* ZnMoO₄ (P3₁21): DFT (r2SCAN) cell volume V (18 atoms) 317.9 Å³
* CaTh₂Co₂ (R3̄m): DFT (r2SCAN) volume of the conventional unit cell (hexagonal axes, Z = 3) 412.7 Å³
* CaTaO3 (R-3m): SevenNet-l3i5 (machine-learned potential) conventional cell volume (hexagonal axes) 195.5 Å³, number of atoms in the cell 15
* La3HfBi5 (P63/mcm): DFT (r2SCAN) unit cell volume (18 atoms) 552.8 Å³
* NaMoAs (P6₃/m): r²SCAN+rVV10 unit cell volume 418.3 Å³, number of formula units Z 6
* Sn₃Ge₂SiN₈ (R3m): optPBE-vdW cell volume V (hexagonal axes, 42 atoms) 489.8 Å³
* MgCdZnSe2S (C2): PET-OMAD-S (machine-learned potential) unit cell volume (24 atoms) 582.4 Å³
* La₄Ti₃O₁₂ (R3̄): DFT (r2SCAN) unit cell volume (hexagonal axes, 57 atoms) 702.2 Å³, volume per atom 12.32 Å³
* La2AlRhO6 (R-3): DFT (r2SCAN) unit cell volume (hexagonal axes) 349.8 Å³, number of atoms in the cell 30
* TiAl (P-6m2): MEAM (force field) unit cell volume 33.53 Å³, number of atoms in the cell 2, volume per atom 16.76 Å³
* CdZnSeTe (Pmm2): Stillinger-Weber (force field) unit cell volume 112.0 Å³, number of formula units Z 1
* CdIn4C4H10F12 (R3m): DFT (r2SCAN) unit-cell volume (hexagonal axes, Z = 3) 1107 Å³
* Ce3Co2Zn2 (C2/m): PET-OMat-S (machine-learned potential) volume of the conventional unit cell (14 atoms) 291.5 Å³
* zincblende ScN: SCAN volume of the unit cell (8 atoms) 116.2 Å³, volume per atom 14.53 Å³
* LaRhSiP (P4/nmm): PET-OMat-S (machine-learned potential) unit cell volume 160.3 Å³, number of atoms in the cell 8
* Cs2PbPdCl6 (Fm-3m): r²SCAN+rVV10 cell volume V (40 atoms) 1186 Å³
* LiRhNiGa (F-43m): PET-OMat-S (machine-learned potential) conventional cell volume (Z = 4) 197.6 Å³, volume per atom 12.35 Å³
* Zr₆₃Cu (Im3̄m): DFT (r2SCAN) unit cell volume 2947 Å³, number of atoms in the cell 128, volume per atom 23.02 Å³
* β-Li3N (P63/mmc): WC volume of the unit cell 70.41 Å³, number of formula units Z 2
* MoTeSe (P3̄m1): r²SCAN+rVV10 unit cell volume (Z = 2) 138.5 Å³
* MnCoB₈ (P2/m): SevenNet-l3i5 (machine-learned potential) volume of the conventional unit cell (10 atoms) 72.98 Å³
* SnSi₅C₄Ge₂ (P3m1): optB86b-vdW conventional cell volume (12 atoms) 174.4 Å³
* NbNi₃P₃ (Cmcm): r²SCAN+rVV10 volume of the unit cell 348.0 Å³, number of atoms in the cell 28
* Ag₂CoSn (Fm3̄m): MACE-MPA-0 (machine-learned potential) unit cell volume 278.8 Å³, number of atoms in the cell 16, volume per atom 17.42 Å³